Computed values

r2SCAN meta-GGA predicts that TiIrCuGa in F-43m has a G of 42.4 GPa, a Young's modulus of 119 GPa, a transverse contraction ratio of 0.40, a ρ of 11.1 g/cc, a B of 196 GPa and a universal anisotropy of 6.7.